Simulation summary

When Ni3 Pd2 Pt3 (space group No. 47) is calculated with r2SCAN, the resistivity times mean free path along worst axis is 8.45 ×10⁻¹⁶ Ω m² and the spin polarisation of current is 21 %.

We ran r²SCAN+U+rVV10 on Cl6 K2 Mn1 Na1 (space group No. 87) and found that its hole mass (in the ab plane) is 4.3 m_e and its hole mass (along c) is 1.8 m_e.

When the (112) In1 Pd8 Sb2 surface (space group No. 12) is calculated with r2SCAN, the surface energy is 1.15 J/m2.

We ran HSE06 on Liᵢ-Sr(Hf) in monoclinic hafnium dioxide (space group No. 14) (remark: the host may rearrange around Sr_Hf(0)) and found that its binding energy (positive if they attract) (between neutral defects) is 4.54 eV.

We ran r²SCAN+U on Co1 F6 Pt1 (space group No. 148) and found that its elastic constant (C15) is -0.7 GPa.

We ran r²SCAN with HSE06 band edges on the interface between VPt₂ and 4H-SiC(0001) (remark: this method failed its lab check) and found that its electron barrier is 1.79 eV and its hole barrier is 1.34 eV.

When zinc diphosphide (space group No. 33) is calculated with r²SCAN with spin–orbit coupling, the undoped conductivity over relaxation time (900 K) is 0.00056 ×10¹⁸ per Ω m s.

We ran AM05 on Sn4SiGe3 (space group Cm) (remark: doubtful: it includes the strain energy of another functional's geometry) and found that its formation energy is 0.07 eV/atom.

We ran r2SCAN on Cu7 Ni5 (space group No. 65) and found that its density is 9.30 g/cm³, its energy above competing phases is 40 meV/atom, its cohesive energy is 4.17 eV/atom and its states at Fermi level is 0.67 per eV per atom.

We ran r2SCAN on Cu1 Hf1 Mg1 Zr1 (space group No. 99) and found that its volume is 19.7 Å³/atom.

We ran r2SCAN on Rb2AgRhF6 (space group Fm-3m) and found that its bulk over shear modulus is 3.11, its longitudinal sound speed is 4.02 km/s, its transverse sound speed is 1.91 km/s, its mean sound speed is 2.15 km/s, its Debye temperature is 252 K and its minimum lattice thermal conductivity is 0.68 W/(m K).

When the Ga₀.₆₂₅In₀.₃₇₅As–AlAs heterointerface, (001) orientation, at the in-plane lattice constant of AlP₀.₅₆₂₅Sb₀.₄₃₇₅ is calculated with HSE06 with spin–orbit coupling, the electron barrier from the first layer into the second is 0.511 eV, the hole barrier from the first layer into the second is 0.550 eV, the calculated first layer's gap is 0.765 eV and the calculated second layer's gap is 1.826 eV.

When glassy 52.8SiO₂·34.8MgO·12.4Y₂O₃ is calculated with a learned potential, the density is 3.264 g/cm³, the number density is 77.364 atoms/nm³ and the mean coordination of the cations is 4.853.

We ran HSE06 with spin–orbit coupling on tantalum triselenide (space group No. 11) and found that its undoped Seebeck coefficient (best conducting, 300 K) is 64 μV/K, its undoped Seebeck coefficient (best conducting, 600 K) is 19 μV/K, its undoped Seebeck coefficient (best conducting, 900 K) is -7 μV/K, its undoped Seebeck coefficient (second, 300 K) is -61 μV/K, its undoped Seebeck coefficient (second, 600 K) is -51 μV/K and its undoped Seebeck coefficient (second, 900 K) is -36 μV/K.

When Mg2 O1 Zr4 (space group No. 12) is calculated with isotropic Eliashberg theory in r²SCAN, the superconducting temperature by isotropic Eliashberg theory is 1.9 K.

We ran r2SCAN on K1 O2 Y1 (space group No. 166) and found that its bulk over shear modulus is 1.62, its longitudinal sound speed is 6.25 km/s, its transverse sound speed is 3.64 km/s, its mean sound speed is 4.04 km/s, its Debye temperature is 477 K and its minimum lattice thermal conductivity is 1.2 W/(m K).

When C₃₀H₂₄Cl₂N₈O₂ (space group No. 2) is calculated with r²SCAN+rVV10, the formation energy is 0.00 eV/atom.

When the (100) F8 Ge1 Sn2 surface (space group No. 12) (Sn-terminated, with 3 F beneath, from the bulk band edges) is calculated with r²SCAN+rVV10, the surface ionization energy is 6.74 eV.

When Hf1 S6 Ti2 (space group No. 162) is calculated with r²SCAN+rVV10, the rms displacement at 298 K (Hf, c) is 0.122 Å, the rms displacement at 298 K (Hf, perpendicular to c) is 0.081 Å, the rms displacement at 298 K (Ti, c) is 0.132 Å, the rms displacement at 298 K (Ti, perpendicular to c) is 0.093 Å, the rms displacement at 298 K (S, c) is 0.096 Å and the rms displacement at 298 K (S, perpendicular to c) is 0.086 Å.

When Hf1 Lu1 O6 Sb1 (space group No. 149) is calculated with PBEsol (remark: without LO-TO splitting), the highest zone-center phonon is 659 cm-1.

When NaCrSnS4 (space group Pm) is calculated with r2SCAN, the formation energy is -0.95 eV/atom.

When TiPtNi2 (space group Cmcm) is calculated with PBEsol (remark: doubtful), the resistivity at 300 K is 24.1 μΩ cm.

When Mo1 Ti3 V1 (space group No. 160) is calculated with r2SCAN, the formation energy is -0.05 eV/atom.

We ran PBEsol on Co1 Ni2 Sn1 (space group No. 123) (same cell size and shape as RhNi₂Sn) and found that its calculated band gap is 0.00 eV.

We ran r2SCAN on the (001) Li2 Sr3 surface (space group No. 136) (terminated by half a plane of Li, with Sr beneath) and found that its work function is 2.68 eV.

We ran the study of a defect (r²SCAN, against HSE06's band edges) on Ge(Se) in Ag2 Ga2 S3 Se1 (space group No. 5) and found that its defect's formation energy in mid-gap, under the growth that favours it is 2.00 eV and its defect's formation energy in mid-gap on its cheapest site, under the growth that favours it is 2.00 eV.

When Ag1 Pt4 Se8 (space group No. 216) is calculated with r2SCAN (remark: metallic, and in good metals electrons carry most of the heat), the bulk over shear modulus is 2.93, the longitudinal sound speed is 3.35 km/s, the transverse sound speed is 1.62 km/s, the mean sound speed is 1.82 km/s, the Debye temperature is 190 K and the minimum lattice thermal conductivity is 0.45 W/(m K).

When B6 Co1 Mg2 (space group No. 55) is calculated with r2SCAN, the elastic constant (C11) is 498 GPa, the elastic constant (C12) is 78.3 GPa, the elastic constant (C13) is 68.8 GPa, the elastic constant (C22) is 480 GPa, the elastic constant (C23) is 72.6 GPa and the elastic constant (C33) is 318 GPa.

We ran r²SCAN with HSE06 band edges on S vacancy in MgZn2S3 (space group Imm2) (site 4d at 0 0.17 0.26, in the growth that favours it most) and found that its formation energy with Fermi level in mid gap is 2.17 eV.

We ran r²SCAN+U shifted to the HSE06 gap on Li12Mn2O9 (space group P1) and found that its refractive index at long wavelengths is 1.74, its electronic permittivity is 3.04, its refractive index at 589 nm is 1.80, its birefringence at long wavelengths is 0.040, its birefringence at 589 nm is 0.051 and its onset of direct absorption at 1 per μm is 2.64 eV.

When a randomly substituted solid solution of GdSc₀.₈₇₅Al₀.₁₂₅O₃ (space group No. 62) is calculated with r2SCAN, the mean sizes of spin moments in atomic spheres (Gd) is 6.85 μB.

We ran r²SCAN+rVV10 on PaGeSe3 (space group Pmc21) and found that its sizes of spin moments (with spin-orbit coupling, Pa) is 0.65 μB.